r2SCAN+U predicts that V<sub>8</sub>O<sub>10</sub>CF<sub>8</sub> in P-1, no. 2 has a magnetic moment of 16.00 μB/formula unit.